Simulation summary

Zr3Si2 [P4/mbm] | r2SCAN meta-GGA | net moment 0.00 μB per atom
clinopyroxene FeCaGe2O6 | r²SCAN+U | net moment 0.00 μB per atom